DFT results

Q: What does r2SCAN meta-GGA give for La4Mg in I4/m, No. 87?
A: The bare Drude plasma energy is 3.46 eV, the minimum Drude plasma frequency over polarization directions is 3.30 eV, the first (lowest) plasmon energy is 9.98 eV, the −ε1/ε2 at 633 nm is 0.88, the solar absorptance of an opaque sample is 27 % and the fraction of daylight transmitted by a 10-nm-thick film is 22 %.

Q: What does r2SCAN meta-GGA give for NiAs-type AuSn?
A: The ε2 at 0.5 eV excluding the intraband (Drude) term is 19, the ε2 at 0.75 eV excluding the intraband (Drude) term is 33, the ε2 at 1 eV excluding the intraband (Drude) term is 43, the ε2 at 1.25 eV excluding the intraband (Drude) term is 54, the ε2 at 1.5 eV excluding the intraband (Drude) term is 49 and the ε2 at 2 eV excluding the intraband (Drude) term is 21.

Q: What does r2SCAN meta-GGA give for Ga2Ti7O6 in C2/m, No. 12?
A: The compression modulus is 179 GPa.

Q: What does PET-OMat-S (machine-learned potential) give for antiperovskite Mn3ZnN (remark: without LO-TO splitting)?
A: The highest phonon wavenumber at q = 0 (without LO–TO splitting) is 604 cm⁻¹.

Q: What does r2SCAN meta-GGA give for HfGe2N4 in P4_122, No. 91?
A: The magnetic moment is 0.00 Bohr magnetons per atom.

Q: What does HSE12 give for NaICl2 in P6_3/mmc, No. 194?
A: The CBM effective mass is 0.58 m0.

Task: estimate the r2SCAN+SOC result for Ti3AgAl4 in P2/m, No. 10.
Answer: D(E) averaged from about 0.4 eV below to about 0.4 eV above EF 0.670 states/eV per atom

Task: estimate the r2SCAN meta-GGA result for a (11-20)-cut slab of ZrAuGa (thickness ≈ 9 Å).
Answer: calculated band-gap energy 0.00 eV

Q: What does HSE06 + spin-orbit coupling give for an In0.1875Al0.375Ga0.4375As/InP heterostructure, pseudomorphic on InP(001)?
A: The band offset CBM(InP) − CBM(In0.1875Al0.375Ga0.4375As) is -0.160 eV, the band offset VBM(In0.1875Al0.375Ga0.4375As) − VBM(InP) is 0.333 eV, the calculated Eg(In0.1875Al0.375Ga0.4375As) is 1.210 eV and the calculated Eg(InP) is 1.384 eV.

Q: What does r2SCAN meta-GGA give for Sr3LaRhO6 in R-3c, No. 167?
A: The hole effective mass in the ab plane is 4.4 m0 and the hole eff. mass (c direction) is 2.6 m0.

Q: What does r2SCAN+rVV10 shifted to the HSE06 gap give for LiTlTcCl6 in P-31c?
A: The refractive index n (λ → ∞) is 2.02, the electronic dielectric constant is 4.08, the real refractive index (589 nm) is 2.16, the optical birefringence (λ → ∞) is 0.048, the refractive-index anisotropy at 589 nm is 0.076 and the absorption threshold for vertical transitions at α = 1 μm⁻¹ is 2.70 eV.

Task: estimate the r2SCAN meta-GGA result for CaAl12O19 in P6_3mc, No. 186 (calculated at 300 K).
Answer: wavenumber below which vibrational modes carry 50% of the heat current 219 cm⁻¹ and wavenumber below which vibrational modes carry 90% of the heat current 485 cm⁻¹

Task: estimate the r2SCAN meta-GGA result for KTlIrF6 in P-31c.
Answer: hull distance 44 meV per atom, atomisation energy per atom 3.82 eV per atom, mass density 5.53 g/cm3 and spin-orbit-corrected formation energy per atom -2.122 eV per atom

Q: What does r2SCAN meta-GGA give for ThV2O7·2H2O in P-1, No. 2?
A: The Fröhlich electron-phonon coupling parameter for holes is 5.52 and the mean polar LO phonon energy is 60 meV.

Task: estimate the HSE06 hybrid DFT result for Ag2Te2S in C2/m, No. 12.
Answer: calculated band-gap energy 0.00 eV

Q: What does r2SCAN+rVV10 give for KNdTe4 in P4/nbm, No. 125?
A: The mean phonon frequency ⟨ω⟩ for K atoms is 106 cm⁻¹, the mean phonon frequency ⟨ω⟩ for Nd atoms is 104 cm⁻¹ and the mean phonon frequency ⟨ω⟩ for Te atoms is 95 cm⁻¹.